DFT results

Calculations on As<sub>4</sub>CaFe<sub>4</sub>Sr (space group Cmmm, no. 65) with r²SCAN yield a largest local moment of 2.83 μ_B, a saturation magnetization of 0.00 T, an absolute spin polarisation at the Fermi level of 0.0 % and an energetic preference for ferromagnetism over the lowest-lying alternative ordering of -189 meV per magnetic atom.
With r²SCAN, we obtain for Li4MnNiN2 (space group Pmma) a largest local moment of 2.95 μ_B, a saturation magnetization of 0.00 T, an absolute spin polarisation at the Fermi level of 0.0 % and an energetic preference for ferromagnetism over the lowest-lying alternative ordering of -13 meV per magnetic atom.